Computed values

[SevenNet-l3i5 (machine-learned potential)] Zr3ReAl3Si2 (P-62m) (remark: without LO-TO splitting): top zone-centre optical mode = 365 cm-1
[r2SCAN] RaBe2P2 (I4/mmm): principal component of the electric field gradient at the radium site = -20.5 ×10²¹ V/m², radium electric field gradient (EFG) asymmetry parameter = 0.00, principal component of the electric field gradient at the beryllium site = 0.018 ×10²¹ V/m², beryllium electric field gradient (EFG) asymmetry parameter = 0.00, unsigned quadrupole coupling constant (QCC) of Be = 0.023 MHz, highest-frequency Be NQR line = 0.011 MHz
[r2SCAN] Sc2Pd6B (P4/mmm): σ_abs/V for a small spherical nanoparticle in water at λ = 400–700 nm = 14 μm²/μm³, σ_abs/V for a small spherical nanoparticle in water at λ = 700–1350 nm = 2.9 μm²/μm³
[r2SCAN] Sc2OTe2 (C2/m): formation enthalpy = -2.18 eV atom⁻¹
[r2SCAN+rVV10] Cd (10-10)/ZnSe (110) stack (remark: this method failed a lab check: work of separation): work of separation = 0.569 J/m²
[r2SCAN] Sc2CoAg (P4/mmm): volume = 17.8 A^3/atom
[AM05] La3Al2I2 (P-1), Si replacing Al (Si_{Al}) (3-fold site), 1 out of 8 (remark: doubtful: it includes the strain energy of another functional's geometry): substitutional energy = -0.90 eV
[r2SCAN] Co2B (Fddd): formation enthalpy = -0.18 eV atom⁻¹
[r2SCAN] Sr5Ca4MgTe10 (R-3m): formation enthalpy = -1.87 eV atom⁻¹
[r2SCAN] Ni2Zn3Ge(111) surface (Fd-3m), terminated by half a layer of Ge over 3 Zn: Ge surface-atom displacement along the outward normal, referenced to the slab center = 0.14 Å
[r2SCAN+U] TlVCl2F (P4/mmm): average net Bader charge per Tl atom = 0.78 e, average net Bader charge per V atom = 1.55 e, average net Bader charge per Cl atom = -0.75 e, average net Bader charge per F atom = -0.82 e
[r2SCAN+U] In2GaVO6 (R3): In phonon band center = 171 cm-1, Ga phonon band center = 223 cm-1, V phonon band center = 293 cm-1, O phonon band center = 436 cm-1
[r2SCAN] V2CuAl (I4/mmm): interband ε2 averaged over 800–2500 nm = 22
[HSE06] sapphire (Al2O3), Cl replacing O next to Zn replacing Al (Cl_{O}–Zn_{Al}) (remark: the host may rearrange around Cl_O(-1)): association energy for Fermi level at the conduction band minimum (positive = bound) = 0.38 eV
[PET-OMat-S (machine-learned potential)] stannite Cu2CdSnS4 (I-42m), +0.5% [110] uniaxial strain: volume = 21.7 A^3/atom
[HSE06+D3] PH4Br (P4/nmm), two-dimensional (2D) nanosheet, layer number N = 1: cleavage energy = 0.46 J/m²
[r2SCAN+U] LaPuCl6 (P-6): magnetic polarization J = 0.28 T
[HSE06 with r2SCAN's spin-orbit shift] 1L-W0.5Mo0.5Te2/1L-WS2: theoretical Eg(WS2) = 2.04 eV, theoretical Eg(Mo0.5W0.5Te2) = 1.29 eV
[r2SCAN+rVV10] Cs2CuSbCl6 (Fm-3m): principal component of the electric field gradient at the cesium site = 0.00 ×10²¹ V/m², principal component of the electric field gradient at the copper site = 0.00 ×10²¹ V/m², principal component of the electric field gradient at the antimony site = 0.00 ×10²¹ V/m², principal component of the electric field gradient at the chlorine site = 14.2 ×10²¹ V/m², chlorine electric field gradient (EFG) asymmetry parameter = 0.00, unsigned quadrupole coupling constant (QCC) of Cl = 28.0 MHz
[HSE06] MnZr3O8 (R-3m), using the MnRh3O8 cell parameters: magnetic moment per atom = 0.25 Bohr magnetons per atom
[r2SCAN] WNbAl10 (P312): basal-plane ρe-ph at 300 K = 16.76 μΩ-cm, 300 K lattice-scattering resistivity along c = 30.28 μΩ-cm, dimensionless electron–phonon coupling λel-ph = 0.205, average distance an electron travels between collisions at 300 K = 15.69 nm
[r2SCAN+rVV10] Ba4IrSe (C2/m): average net Bader charge per Ba atom = 0.86 e, average net Bader charge per Ir atom = -2.00 e, average net Bader charge per Se atom = -1.46 e
[HSE06] MnCo3C (Pm-3m): theoretical band gap Eg = 0.00 eV
[r2SCAN] Co5Ga (C2/m): worst-axis resistivity scaling figure of merit ρ0 × λ = 11.3 ×10⁻¹⁶ Ω m², transport spin polarization = 76 %